Within DFT-PBEsol, chalcopyrite copper indium diselenide (I-42d, no. 122) is found to have a bulk modulus B of 63 GPa. When CuInSe2 (I-42d) is measured, the bulk modulus is 48 GPa (chalcopyrite).
Within DFT-r2SCAN, ThNiAs (I41md, no. 109) is found to have a main component V_zz of the EFG tensor at Th of 2.22 ×10²¹ V/m², a (V_xx − V_yy)/V_zz at the Th site of 0.37, a Th NQCC (absolute value) of 167 MHz, a highest-frequency Th NQR line of 48.7 MHz, a main component V_zz of the EFG tensor at Ni of 3.37 ×10²¹ V/m² and a (V_xx − V_yy)/V_zz at the Ni site of 0.09.
Within DFT-r2SCAN, MgZr2Ni2 (P4/mbm, no. 127) is found to have a main component V_zz of the EFG tensor at Mg of 1.35 ×10²¹ V/m², a (V_xx − V_yy)/V_zz at the Mg site of 0.00, a Mg NQCC (absolute value) of 6.50 MHz, a highest-frequency Mg NQR line of 1.95 MHz, a main component V_zz of the EFG tensor at Zr of -5.62 ×10²¹ V/m² and a (V_xx − V_yy)/V_zz at the Zr site of 0.07.
Within DFT-r2SCAN, LaRuZn2 (Pnma, no. 62) is found to have an ω_p of 2.61 eV, a root-mean-square Fermi velocity of 2.75 ×10⁵ m/s, a ρ_0λ product of 21.6 ×10⁻¹⁶ Ω m², a ħω_p,min of 1.54 eV, a maximum plasma energy ħω_p of 3.25 eV and a ρ × λ (best axis) of 13.4 ×10⁻¹⁶ Ω m².
Pt8Ga2Sn (C2/m, no. 12) was studied in DFT-r2SCAN, where its ω_p equals 4.13 eV, its root-mean-square Fermi velocity equals 4.68 ×10⁵ m/s, its ρ_0λ product equals 14.8 ×10⁻¹⁶ Ω m², its ħω_p,min equals 3.77 eV, its maximum plasma energy ħω_p equals 4.71 eV and its ρ × λ (best axis) equals 12.1 ×10⁻¹⁶ Ω m².
The (121) surface of La2Pd3Si5 (Ibam) was studied in DFT-r2SCAN, where its electron work function equals 2.97 eV.
Within DFT-r2SCAN, TaSiAs (P4/nmm, no. 129) is found to have a (1/ρ)(dρ/dT) at room temperature of 0.38 % per K, a 77 K resistivity of 5.9 μΩ cm, a current-weighted electron mean free path at room temperature of 8.3 nm, a Drude lifetime τ_D at room temperature of 15 fs, an electronic heat conductivity λ_e at room temperature by the Wiedemann–Franz–Lorenz law of 17 W/(m K) and a plasma frequency of 2.8 eV.
NpPSe (P4/nmm) was studied in DFT-r2SCAN, where its volume per atom equals 21.8 Å³ per atom.
Within DFT-r2SCAN, MgHf3Zr4N8 (R-3m, no. 166) is found to have a Hf NQCC (absolute value) of 191 MHz and a highest-frequency Hf NQR line of 37.1 MHz.
Ag2NiF6 (P42/mnm, no. 136) was studied in r²SCAN+U (remark: has imaginary modes; without LO-TO splitting), where its highest-frequency Γ mode without LO–TO splitting equals 452 cm-1.
Within r²SCAN+rVV10, FeTa2Se5 (Cmcm, no. 63) is found to have a volume per atom of 22.2 Å³ per atom.
Na2UZr2Se6 (C2/m) was studied in r²SCAN+rVV10, where its U-projected spin moment magnitude from a calculation with spin-orbit coupling equals 2.24 μB and its Zr-projected spin moment magnitude from a calculation with spin-orbit coupling equals 0.27 μB.
ordered Cu3Si0.5Ge0.5 (Pmm2, no. 25) (uniaxial strain ∥ [100]: -3%) was studied in MACE-MPA-0 (machine-learned potential), where its total energy per atom referenced to zero strain equals 4.405 meV per atom and its applied uniaxial stress (σ > 0 for tension) equals -3.873 GPa.
Within DFT-r2SCAN, Li2VPN4 (I-4, no. 82) is found to have a number of electrons in occupied 3d states per V atom of 3.2, a vanadium 3d band centre (filled states only, valence band top at zero) of -3.00 eV, a number of electrons in occupied 3p states per P atom of 1.1, a phosphorus 3p band centre (filled states only, valence band top at zero) of -4.93 eV, a number of electrons in occupied 2p states per N atom of 4.3 and a nitrogen 2p band centre (filled states only, valence band top at zero) of -2.51 eV.
S substituting for O in WO(P2O7) (C2/m, no. 12) (4i, frac. coords. 0.01 0 0.76, growth conditions minimizing the defect's E_form) was studied in r²SCAN+rVV10 with HSE06 band edges (remark: further charges may be stable), where its formation energy (E_F = E_g/2) equals 0.55 eV.
Within r²SCAN with spin–orbit coupling, Cu2MgCr4S8 (R-3m) is found to have a Cu orbital moment for magnetization along the c axis of 0.004 μB.
Within DFT-r2SCAN, CoSi/Si(001), with Ag segregated at the interface is found to have a specific interfacial energy of 1.55 J/m^2.
Within MS0, Na2AlF5 (P4/mmm, no. 123) is found to have a calculated direct band gap of 6.728 eV.
CdI2-type tin diselenide was studied in r²SCAN+rVV10, where its directionally averaged linear thermal expansion coefficient α_L at 1000 K equals 11.3 ppm/°C and its directionally averaged linear thermal expansion coefficient α_L at 1300 K equals 11.3 ppm/°C.
a (102)-oriented ordered Sr0.5Ca0.5Ge surface (Pmc21, no. 26) (Ge-terminated, with Sr beneath) was studied in DFT-r2SCAN, where its electron work function equals 3.22 eV.
RbPbLaBr6 (P-31c, no. 163) was studied in DFT-r2SCAN, where its band gap E_g neglecting spin-orbit coupling (r2SCAN) equals 4.09 eV.
LiSr2CoN2 (P42/mnm, no. 136) was studied in DFT-r2SCAN, where its magnetic ordering (Curie) temperature equals 71 K, its magnetic transition temperature (MFA) equals 95 K, its Weiss temperature equals 95 K, its magnon bandwidth equals 40 meV, its spin stiffness D equals 97 meV Å² and its exchange constant A equals 0.73 pJ/m.
Within DFT-r2SCAN, CrZn8 (I4/mmm, no. 139) is found to have a bulk modulus B of 96 GPa.
Within DFT-r2SCAN, Hf3NiPd3As4 (Pm, no. 6) (T = 300 K) (remark: metallic, and in good metals electrons carry most of the heat; the lattice part leaves out scattering by electrons, so may be too high) is found to have a lattice thermal conductivity along the a axis of 2.2 W/(m K), a κ_L along b of 3.3 W/(m K) and a LTC along the c-axis of 3.0 W/(m K).
Within DFT-r2SCAN, C substituting for O paired with Ti substituting for Ga in β-gallium oxide (C2/m, no. 12) is found to have a metastable charge-state transition level (3+/4+) referenced to the VBM of 0.67 eV, a metastable charge-state transition level (2+/3+) referenced to the VBM of 1.32 eV, a metastable charge-state transition level (+/2+) referenced to the VBM of 0.76 eV, a metastable charge-state transition level (0/+) referenced to the VBM of 2.24 eV and a metastable charge-state transition level (-/0) referenced to the VBM of 2.42 eV.
monoclinic tetrathiafulvalene (C6H4S4) ((001)-plane biaxial strain: +1.5%, cell clamped out of plane) was studied in r²SCANh, where its calculated E_gap equals 2.16 eV.
Within DFT-r2SCAN, Sc6FeGa2 (P-62m, no. 189) is found to have a heat of formation of -0.35 eV atom⁻¹.
Cr5S8 (C2/m, no. 12) was studied in DFT-r2SCAN (remark: the magnetic order is undecided), where its magnetization M equals 0.62 μB/atom.
Within r²SCAN+rVV10, amorphous Ge8Se72Te20 (remark: a learned potential made the glass) is found to have a volumetric mass density of 4.62 g/cm3.
Cu3VSe3Te (R3m) was studied in PET-OMAD-S (machine-learned potential), where its lowest q = 0 optical phonon frequency ν_opt (minus sign if imaginary) equals 68.53 cm-1.
Within DFT-r2SCAN, MnRhAs (P-62m, no. 189) is found to have a magnetization M of 0.00 μB/atom.
Within r²SCAN+rVV10, K6HBr3Cl2 (C2/m, no. 12) is found to have a heat of formation of -1.79 eV atom⁻¹.